Calculated properties

Formula & Symmetry & Method & Remark & Result \\
\hline
Nb3Ni2Ta & Fmm2, no. 42 & r²SCAN & - & magnetic moment 0.00 μB per formula unit \\
Ni5IrGe2 & Pbam & r²SCAN & - & total spin moment 1.22 μB/formula unit \\
Ga8In7P16Sb & I-42m, no. 121 & r²SCANh & - & total magnetic moment 0.00 μB per formula unit \\
BaRh12Si6 & R-3m, no. 166 & r²SCAN & - & total magnetic moment 0.00 μB/formula unit \\
MgNa2O4Si & Pc, no. 7 & r²SCAN+rVV10 & - & net magnetic moment 0.00 μB per formula unit \\
FeGd2MnSi2 & P-4m2, no. 115 & PBEsol & another spin order may be lower & net magnetic moment 16.53 μB per formula unit \\
FeO7RbTa2 & Pmc21, no. 26 & r²SCAN & - & magnetic moment per formula unit 0.00 μB \\
BaSrZrNbO6 & P4mm & r²SCAN & - & net magnetic moment 0.00 μB per formula unit \\
Cl5In2LiV & Cmc21, no. 36 & r²SCAN+U+rVV10 & - & net moment 3.00 μB/formula unit \\
Ba3ScMn2O9 & P-3m1 & TM & - & total magnetic moment 0.00 μB per formula unit \\
Ag3ScIn2Te6 & I-42d & r²SCAN+rVV10 & - & net moment 0.00 μB/formula unit \\
Al3FeTi2 & P63/mmc, no. 194 & r²SCAN & - & total magnetization per formula unit 0.00 μ_B \\
CrMoO7Sr & Aem2, no. 39 & r²SCAN & - & magnetic moment 0.00 μB per formula unit \\
B2Y3 & Pmma, no. 51 & r²SCAN & the magnetic order is undecided & total magnetic moment 1.36 μB per formula unit \\
CsMgO4P & Pnma, no. 62 & r²SCAN & - & total spin moment 0.00 μB/formula unit \\
Al2FeMn & P4/mmm, no. 123 & r²SCAN & - & net magnetic moment 0.00 μB per formula unit \\
Os2Si2Ti & I4/mmm, no. 139 & PBE & - & magnetic moment 0.00 μB per formula unit \\
Co2Cu4K2S5 & I4/mmm, no. 139 & PBEsol & the magnetic order is undecided & net magnetic moment 1.4 μB per formula unit \\
Br4FeK & Pnma, no. 62 & r²SCAN+rVV10 & - & magnetic moment 0.00 μB per formula unit \\
O7Tb2V2 & Fd-3m, no. 227 & r²SCAN+U & 4f moments left out & net moment 2.00 μB/formula unit \\
BiPdO2I & Cmcm & HSE06 & - & total magnetic moment per formula unit 0.00 μB \\
Mg3Pt4Sb4 & P-43m, no. 215 & r²SCAN & - & total spin moment 0.00 μB/formula unit \\
Cd2Cr3IrS8 & P4332 & r²SCAN & - & magnetic moment per formula unit 9.00 μB \\
Ti6Fe7Zn5 & P63/mmc & r²SCAN & - & total magnetization per formula unit 8.75 μ_B \\